Calculated properties

ScRhPtSn (F-43m) by r²SCAN => mean Bader charge (Sc) 1.64 e, mean Bader charge (Rh) -0.88 e, mean Bader charge (Pt) -1.32 e, mean Bader charge (Sn) 0.57 e